InAl5P6 (Pmm2) / GFN1-xTB (tight binding) / unit cell volume (12 atoms): 267.8 Å³
Al5Ti3 (#123) / DFT-PBEsol / unit-cell volume (8 atoms): 127.0 Å³
VAg3Te4 (#215) / AM05 / cell volume V: 252.9 Å³ / number of formula units Z: 1
rock-salt LaAs (#225) / DFT (r2SCAN) / unit cell volume: 238.0 Å³ / number of atoms in the cell: 8 / volume per atom: 29.76 Å³
Zn2STe (P-4m2) / PET-OMat-S (machine-learned potential) / unit cell volume (4 atoms): 98.73 Å³
RbCl (#221) / DFT-PBEsol / volume of the conventional unit cell: 58.66 Å³ / number of atoms in the cell: 2
ZrGeO4 (#12) / MACE-MPA-0 (machine-learned potential) / unit-cell volume: 323.1 Å³ / number of formula units Z: 4
Zn4Pd4ScYSr2 (#12) / HISS / unit-cell volume (24 atoms): 527.7 Å³ / volume per atom: 21.99 Å³
GaTlCl5F (#1) / PET-MAD-S 1.6 (machine-learned potential) / unit-cell volume: 177.0 Å³ / number of formula units Z: 1
Heusler GaMnCo2 / DFT (r2SCAN) / volume of the unit cell (Z = 4): 183.0 Å³
BiLiO3 (#12) / r²SCAN+rVV10 / unit cell volume (20 atoms): 251.8 Å³
cubic carnegieite AlNaSiO4 / r²SCAN+rVV10 / unit-cell volume (28 atoms): 391.7 Å³ / volume per atom: 13.99 Å³
PdCo4Sc (#186) / DFT (r2SCAN) / cell volume (Z = 2): 156.5 Å³
Pb2SnSeTe2 (Cm) / DFT (r2SCAN) / unit-cell volume: 783.1 Å³ / number of atoms in the cell: 24
C40 VSi2 (#180) / SevenNet-l3i5 (machine-learned potential) / unit cell volume (9 atoms): 115.0 Å³
Hf5VTe2 (I4/mcm) / r²SCAN+rVV10 / unit cell volume: 664.3 Å³ / number of atoms in the cell: 32 / volume per atom: 20.76 Å³
Cu3MgS3Se (#6) / PET-MAD-S 1.6 (machine-learned potential) / volume of the conventional unit cell: 154.1 Å³ / number of atoms in the cell: 8
orthorhombic ZnSiN2 (#33) / SevenNet-0 (machine-learned potential) / unit-cell volume: 169.4 Å³ / number of formula units Z: 4
In3LuSr2O8 (#166) / r²SCAN+rVV10 / conventional cell volume (hexagonal axes, Z = 3): 639.7 Å³ / volume per atom: 15.23 Å³
SnMgO3 (#62) / MACE-MPA-0 (machine-learned potential) / unit-cell volume: 227.2 Å³ / number of formula units Z: 4
Fe5Te4 (#87) / DFT (r2SCAN) / volume of the unit cell (18 atoms): 363.1 Å³
Al2GaScO6 (#164) / PET-OMat-S (machine-learned potential) / cell volume (10 atoms): 102.6 Å³
W2HfC2 (#12) / hybrid DFT (HSE06) / cell volume: 122.3 Å³ / number of atoms in the cell: 10 / volume per atom: 12.23 Å³
Si2SO3 (#5) / PET-OMAD-S (machine-learned potential) / unit cell volume (12 atoms): 199.9 Å³
Nb5Se4 (#87) / PET-MAD-S 1.6 (machine-learned potential) / volume of the conventional unit cell: 340.6 Å³ / number of atoms in the cell: 18
MnBN2 (P-6m2) / DFT (LDA) / cell volume: 48.47 Å³ / number of formula units Z: 1 / volume per atom: 12.12 Å³
Sc6GeTe3S2 (#12) / DFT (r2SCAN) / unit cell volume: 527.5 Å³ / number of atoms in the cell: 24 / volume per atom: 21.98 Å³
AlFeRu2 (#225) / MACE-MPA-0 (machine-learned potential) (remark: not the ground state) / volume of the conventional unit cell: 215.1 Å³ / number of atoms in the cell: 16
AlGa2BAs4 (#160) / rMS-RPBEl / unit cell volume (hexagonal axes, 24 atoms): 503.3 Å³
Ti2HfHg3N6 (#12) / DFT (r2SCAN) / unit cell volume: 328.5 Å³ / number of formula units Z: 2
MoGe3P5 (P-3m1) / r²SCAN+rVV10 / volume of the conventional unit cell: 362.2 Å³ / number of formula units Z: 2 / volume per atom: 20.12 Å³
Au3PS3 (#161) / AM05 / conventional cell volume (hexagonal axes): 880.3 Å³ / number of atoms in the cell: 42